Computed values

## Sm₃Lu (#194)
DFT (r2SCAN) results
unit cell volume (8 atoms): 266.6 Å³

## Mg₃Pt₂Au (#123)
MS0 results
unit cell volume (Z = 1): 94.63 Å³

## KAg₃S₂ (#164)
hybrid DFT (HSE06) results
unit cell volume (6 atoms): 178.6 Å³
volume per atom: 29.77 Å³

## YGa₂Sb (#123)
DFT (r2SCAN) results
unit cell volume: 87.73 Å³
number of atoms in the cell: 4

## InHf2SbO8 (C2/m)
DFT (r2SCAN) results
unit cell volume: 297.6 Å³
number of atoms in the cell: 24

## CsLaP₄O₁₂ (#4)
LAK results
unit cell volume: 592.9 Å³
number of atoms in the cell: 36

## Ba₂GdInTe₅ (#36)
LAK results
unit cell volume (Z = 4): 1422 Å³

## YRh₂GaSn (#129)
MACE-MPA-0 (machine-learned potential) results
unit cell volume (10 atoms): 199.0 Å³
volume per atom: 19.90 Å³

## rubidium tetrachloroaurate (#15)
DFT (r2SCAN) results
unit cell volume (24 atoms): 714.5 Å³

## Ca₂Y₃Pt₂ (#12)
DFT (r2SCAN) results
unit cell volume (Z = 2): 396.1 Å³

## Sr2ZnO3 (Immm)
DFT-PBEsol results
unit cell volume: 175.8 Å³
number of formula units Z: 2

## manganese mononitride (#216)
DFT (r2SCAN) results
unit cell volume (8 atoms): 87.76 Å³

## Cd5S3Se2 (Immm)
MACE-MPA-0 (machine-learned potential) results
unit cell volume: 440.1 Å³
number of formula units Z: 2

## Tb₂RuAl₄Si₂ (#139)
DFT (r2SCAN) results
unit cell volume: 338.2 Å³
number of atoms in the cell: 18

## Hf₂Ta₂CN₃ (#65)
MACE-MPA-0 (machine-learned potential) results
unit cell volume: 183.2 Å³
number of formula units Z: 2

## MgCdZnO₃ (#11)
SevenNet-l3i5+D3(BJ) (machine-learned potential) results
unit cell volume (12 atoms): 130.1 Å³

## HfZn (#221)
DFT (r2SCAN) results
unit cell volume: 35.39 Å³
number of atoms in the cell: 2
volume per atom: 17.69 Å³

## InGa₄N₄Sb (#8)
DFT-PBEsol results
unit cell volume (20 atoms): 292.3 Å³

## MgHfMn2 (P1)
DFT (r2SCAN) results
unit cell volume (80 atoms): 1412 Å³

## La₃ScO₄Cl₄ (#107)
MACE-MPA-0 (machine-learned potential) results
unit cell volume (24 atoms): 454.3 Å³
volume per atom: 18.93 Å³

## 2H-copper aluminum oxide (#194)
r²SCANh results
unit cell volume (Z = 2): 78.80 Å³
volume per atom: 9.850 Å³

## MnGeF₆ (#2)
DFT-PBEsol results
unit cell volume (8 atoms): 106.2 Å³

## magnesium peroxide (#63)
TM results
unit cell volume: 120.9 Å³
number of atoms in the cell: 12

## CuGaTeS (#24)
r²SCAN+rVV10 results
unit cell volume: 358.7 Å³
number of formula units Z: 4

## CaSc₄Au₅ (#123)
DFT (r2SCAN) results
unit cell volume: 201.3 Å³
number of atoms in the cell: 10

## LaTiNO₂ (#51)
MACE-MPA-0 (machine-learned potential) results
unit cell volume: 124.8 Å³
number of formula units Z: 2

## WC-type niobium nitride
SCAN results
unit cell volume (Z = 1): 21.62 Å³
volume per atom: 10.81 Å³

## Ti₂TaMoRh₂ (#99)
vdW-DF3-opt1 results
unit cell volume: 92.16 Å³
number of atoms in the cell: 6
volume per atom: 15.36 Å³

## orthorhombic MgSiN2 (Pna21)
PET-OMAD-S (machine-learned potential) results
unit cell volume (Z = 4): 170.8 Å³

## L12 TiCo₃
DFT-PBEsol results
unit cell volume (Z = 1): 44.58 Å³
volume per atom: 11.15 Å³

## InVO₃ (#54)
r²SCAN+U results
unit cell volume: 940.0 Å³
number of atoms in the cell: 80

## Li₂GaAlO₄ (#82)
DFT-PBEsol results
unit cell volume: 166.8 Å³
number of atoms in the cell: 16
volume per atom: 10.43 Å³